Sr4MgTi3O12 (Im-3m, cubic) by r²SCAN => magnetization M 0.10 μB/atom
Na6AgCl8 (Fm-3m, cubic) by r²SCAN => magnetization M 0.07 μB/atom
EuSi (Cmcm, orthorhombic) by r²SCAN => magnetization M 3.58 μB/atom
Mn2O(PO4) (P-1) by r²SCAN+U => magnetization M 0.00 μB/atom
Na3LiPa2Te6 (C2/m, monoclinic) by r²SCAN+rVV10 => magnetization M 0.00 μB/atom
Li2Fe3SnO8 (Cc, monoclinic) by r²SCAN+U => magnetization M 0.29 μB/atom
FrMnF3 (Pm-3m, cubic) by r²SCAN+U => magnetization M 0.00 μB/atom
Mg2V3O8 (P6_3mc, hexagonal) by r²SCAN+U => magnetization M 0.23 μB/atom
Ti2VS4 (C2/m, monoclinic) by r²SCAN => magnetization M 0.00 μB/atom
Mn2Ni3Si3 (Cmcm, orthorhombic) by r²SCAN => magnetization M 0.00 μB/atom
Sc4Mg5 (I4/mmm, tetragonal) by r²SCAN => magnetization M 0.00 μB/atom
Li4BiNiO6 (C2, monoclinic) by r²SCAN+U => magnetization M 0.00 μB/atom